DFT results

DFT (PBEsol) gives Cl4ORbTa [P4] an algebraically smallest principal piezoelectric strain constant under a polar-axis field of -7.9 pC/N, a max. thickness-shear k² of 8.7 %, a largest transverse piezoelectric stress coefficient e31,f of a film clamped in plane of 0.52 C m⁻² and a maximum energy harvesting figure of merit e31,f²/ε of 3.1 GPa.

DFT (r2SCAN) gives BBaNdO4 [Amm2] an algebraically smallest principal piezoelectric strain constant under a polar-axis field of -7.9 pC/N, a max. thickness-shear k² of 9.1 %, a largest transverse piezoelectric stress coefficient e31,f of a film clamped in plane of 1.39 C m⁻² and a maximum energy harvesting figure of merit e31,f²/ε of 9.8 GPa.

DFT (PBEsol) predicts that DyGeBO5 [P31] has an algebraically smallest principal piezoelectric strain constant under a polar-axis field of -0.3 pC/N, a max. thickness-shear k² of 3.1 %, a largest transverse piezoelectric stress coefficient e31,f of a film clamped in plane of 0.68 C m⁻² and a maximum energy harvesting figure of merit e31,f²/ε of 4.6 GPa.